Simulation summary

We ran PBE on Ru₂Si in P-62m and found that its density of states within about 0.2 eV of the Fermi energy is 0.748 states/eV per atom. We ran HSEsol on Al2TeS2 in I41md and found that its calculated lowest direct bandgap is 3.56 eV, its density is 3.29 g/cm3 and its energy above the convex hull of competing phases is 2 meV atom⁻¹.